DFT results

marcasite FeTe2 (Pnnm) was studied in r²SCAN+rVV10, where its conventional cell volume (6 atoms) equals 125.5 Å³.

Within GAM, AlCdPSe (R3m) is found to have a conventional cell volume (hexagonal axes, Z = 3) of 298.7 Å³.

Within MACE-MPA-0+D3(BJ) (machine-learned potential), Nb2ZnCdO7 (C2) is found to have a conventional cell volume (22 atoms) of 320.6 Å³ and a volume per atom of 14.57 Å³.

Within r²SCAN+D3(BJ), zircon-type thorium(IV) silicate is found to have a conventional cell volume (Z = 4) of 321.4 Å³.

Mn2Ta (I4/mmm) was studied in PET-OMat-S (machine-learned potential), where its conventional cell volume equals 81.08 Å³, its number of atoms in the cell equals 6 and its volume per atom equals 13.51 Å³.

Sc8CAs3Se4 (R-3m) was studied in r²SCAN, where its conventional cell volume (hexagonal axes) equals 936.5 Å³ and its number of formula units Z equals 3.

Within GGA-PBE, SnSr3S (Pnma) is found to have a conventional cell volume (20 atoms) of 684.4 Å³.

PtSrGe3 (I4mm) was studied in optB88-vdW, where its conventional cell volume (10 atoms) equals 216.6 Å³.

Pt3MoSi5 (P3m1) was studied in r²SCAN+rVV10, where its conventional cell volume (9 atoms) equals 145.2 Å³ and its volume per atom equals 16.14 Å³.

Within optB88-vdW, RhAl3 (Pm-3m) is found to have a conventional cell volume (Z = 1) of 58.09 Å³.

ordered BiSbSe0.5Te2.5 (C2/m) was studied in SevenNet-0+D3(BJ) (machine-learned potential), where its conventional cell volume equals 633.0 Å³ and its number of atoms in the cell equals 20.

Ru15O32 (Fmmm) was studied in r²SCAN, where its conventional cell volume (188 atoms) equals 2019 Å³ and its volume per atom equals 10.74 Å³.